Computed values

1. Na<sub>3</sub>U<sub>2</sub>NpS<sub>6</sub> [C2/m, monoclinic]: r²SCAN unit-cell volume (Z = 2) 573.4 Å³
2. La<sub>3</sub>AgSn<sub>3</sub> [C2/m, monoclinic]: r²SCAN conventional cell volume 833.6 Å³, number of formula units Z 4
3. Ta2O5 [Pmmn]: MACE-MPA-0 (machine-learned potential) (remark: doubtful) cell volume (14 atoms) 198.8 Å³
4. O3-NaCoO2 [R-3m]: r²SCAN cell volume (hexagonal axes) 111.3 Å³, number of atoms in the cell 12
5. YCo<sub>3</sub>Rh<sub>2</sub> [P6/mmm, hexagonal]: PBE unit cell volume (Z = 1) 91.74 Å³
6. TiPtSi [Pnma, orthorhombic]: r²SCAN unit cell volume (12 atoms) 177.0 Å³
7. Sc3AuO [I4/mcm]: r²SCAN unit-cell volume 331.6 Å³, number of formula units Z 4
8. Ba<sub>3</sub>Ag<sub>2</sub>P<sub>4</sub> [C2/m, monoclinic]: PET-OMat-S (machine-learned potential) cell volume (18 atoms) 465.0 Å³
9. ordered W<sub>0.25</sub>Mo<sub>0.75</sub>Se<sub>2</sub> [P-6m2, hexagonal]: rVV10 conventional cell volume (12 atoms) 256.2 Å³
10. Zr<sub>2</sub>C [P-3m1, trigonal]: PBEsol cell volume 50.75 Å³, number of formula units Z 1, volume per atom 16.92 Å³
11. Li4TiO4 [I222]: r²SCANh unit cell volume 188.3 Å³, number of formula units Z 2
12. ordered CdS<sub>0.5</sub>Se<sub>0.5</sub> [P3m1, trigonal]: PBE+D3(BJ) volume of the unit cell (4 atoms) 106.9 Å³, volume per atom 26.74 Å³
13. HgPtTe<sub>2</sub>Cl<sub>2</sub> [P3<sub>1</sub>21, trigonal]: r²SCAN+rVV10 volume of the unit cell (Z = 3) 488.2 Å³, volume per atom 27.12 Å³
14. Os<sub>2</sub>CdZn<sub>4</sub>Ga [R-3m, rhombohedral]: PBE unit-cell volume (hexagonal axes, 24 atoms) 358.5 Å³
15. FeCoAs [P-62m, hexagonal]: SevenNet-0 (machine-learned potential) unit cell volume (Z = 3) 112.1 Å³
16. CaGa<sub>2</sub>Bi<sub>2</sub> [P6<sub>3</sub>/mmc, hexagonal]: LDA unit-cell volume 285.8 Å³, number of formula units Z 2